DFT results

HfSSe [P2_1/m, monoclinic], 2D form, number of layers: 2 by r2SCAN+D3(BJ) -> cleavage energy 0.33 J/m2
SnCuO2 [Cm], sheet, 2 layers by PBE+rVV10L (remark: doubtful: it includes the strain energy of another functional's geometry) -> cleavage energy 0.42 J/m2
paraguanajuatite (bismuth selenide), 2D form, number of layers: 2 by SevenNet-l3i5+D3(BJ) (machine-learned potential) -> cleavage energy 0.39 J/m2
AsCl2PTi2 [Pm, monoclinic], 2D form, number of layers: 2 by PBE+D3(BJ) -> cleavage energy 0.44 J/m2
InS [P63/mmc], sheet, 1 layer by r2SCAN+D3(BJ) -> cleavage energy 0.26 J/m2
I2Pd5Sc [I4/mmm, tetragonal], 2D form, 1-layer slab by DFT (LDA) -> cleavage energy 0.35 J/m2
CrS8Sn2W [Pmm2, orthorhombic], 2D form, 1-layer slab by rev-vdW-DF2 -> cleavage energy 0.79 J/m2
GaSbSe2Te [R3m, rhombohedral], 2D form, 1-layer slab by PBE+D3(BJ) -> cleavage energy 0.48 J/m2
InSbSe3 [R3m], sheet, 1 layer by r2SCAN+D4 -> cleavage energy 0.25 J/m2
ordered WS1.5Se0.5 [Pmc2_1, orthorhombic], 2D form, number of layers: 2 by SevenNet-0+D3(BJ) (machine-learned potential) -> cleavage energy 0.52 J/m2
PdS6Ta2 [C2/m, monoclinic], 2D form, number of layers: 2 by PBE+D3(BJ) -> cleavage energy 0.54 J/m2
PdPtSTe [R3m, rhombohedral], 2D form, 1-layer slab by optB88-vdW -> cleavage energy 0.72 J/m2
ZrSSe [R3m], sheet, 3 layers by DFT (LDA) -> cleavage energy 0.28 J/m2
beta-gallium(II) sulfide, 2D form, number of layers: 4 by PET-OMat-S+D3(BJ) (machine-learned potential) -> cleavage energy 0.30 J/m2
GaSSeTl [P3m1, trigonal], 2D form, number of layers: 4 by DFT (LDA) -> cleavage energy 0.20 J/m2
AsClFe2 [P4mm, tetragonal], 2D form, number of layers: 4 by rev-vdW-DF2 -> cleavage energy 0.37 J/m2